According to DFT-LDA, WZn2Ga in P4/mmm has a calculated E_gap of 0.0 eV.

At the r²SCAN level, Ag3Al5 in Cm shows a calculated E_gap of 0.0 eV.

At the HSE level, K4RuO5 in C2 shows a calculated E_gap of 2.7 eV.

According to r2SCAN+rVV10, ScSbS3 in Pnma has a calculated E_gap of 1.6 eV.

According to r2SCAN0, Ga2AlN2P in Imm2 ((001) in-plane biaxial strain of +2.4%) has a calculated E_gap of 2.2 eV.

According to r2SCAN+U, V3W2O12 in Pbcn has a calculated E_gap of 0.0 eV.

According to rVV10, C12H8AgN5O3 in C2 has a calculated E_gap of 1.6 eV.

According to r²SCAN, ordered In0.6Ga0.4P0.6Sb0.4 in R3m ([1-100] axis strained uniaxially by +1%) has a calculated E_gap of 0.0 eV.

At the HSE level, SiP2O7 in C2 shows a calculated E_gap of 8.2 eV.

At the GW (G0W0@r2SCAN) level, Sc2TeSe2 in Immm shows a calculated E_gap of 1.8 eV.

According to HSE, Cs2MnCl2F2 in I4/mmm has a calculated E_gap of 5.8 eV.

At the HSE level, Rb2Zn3PuF12 in R-3m shows a calculated E_gap of 3.4 eV.

According to HSE, KZnTiSe3 in P2_1/m has a calculated E_gap of 1.3 eV.

At the LDA (VWN) level, CaYAsS in R3m (on the lattice of CaYPS) (remark: doubtful: the gap is so narrow that the bands may be crossed or inverted) shows a calculated E_gap of 0.1 eV.

At the DD-r2SCANH level, COS in R3m shows a calculated E_gap of 8.6 eV.

At the HSE06+D3(BJ) level, C8H6S2 in P2_1/c (shear strain of +3.6% between the [001] and [010] directions) shows a calculated E_gap of 3.4 eV.

According to HSE, C6H7BrO4 in P-1 has a calculated E_gap of 5.7 eV.

At the HSE level, RhSb in P63/mmc shows a calculated E_gap of 0.0 eV.

At the r2SCAN+rVV10 level, GeTeS in P-4 shows a calculated E_gap of 0.3 eV.

At the HSE level, Ag3TlZrS4 in P-43m ((001) in-plane biaxial strain of -0.5%) shows a calculated E_gap of 2.9 eV.

According to HSE, a random mixed crystal of HfxV1−xO2 (x = 0.875) in P2_1/c has a calculated E_gap of 2.9 eV.

According to r2SCAN+U, Ac6PuO12 in R-3 has a calculated E_gap of 1.4 eV.

According to HSE03, CoInAl2 in Cmcm has a calculated E_gap of 0.0 eV.

According to HSE, CsNaTiO3 in Cmcm has a calculated E_gap of 5.2 eV.

In experiments on unstrained BeTe (F-43m), the band gap is 2.8 eV. According to CAM-B3LYP, B3 BeTe (uniaxial strain ∥ [110]: -2.25%, transverse dimensions constant) has a calculated E_gap of 5.3 eV.

According to r2SCAN+SOC, Al2S2Se in Cc (constrained to the Ga2S2Se lattice) has a calculated E_gap of 3.4 eV.

According to HSE, ZnMoN2 in R3m has a calculated E_gap of 1.1 eV.

According to BEEF-vdW, Co6PdNi in P3m1 has a calculated E_gap of 0.0 eV.

At the HSE level, FeNbF6 in P-1 shows a calculated E_gap of 2.2 eV.

According to HSE, PbZn3STe3 in R3m (constrained to the HgZn3STe3 lattice) has a calculated E_gap of 1.2 eV.

According to DFT-LDA, Y2CoPt in P4/mmm (constrained to the Y2CoNi lattice) has a calculated E_gap of 0.0 eV.

According to MS-PBEl, Pd6SbTe2 in I4mm ((001) in-plane biaxial strain of -1%) has a calculated E_gap of 0.0 eV.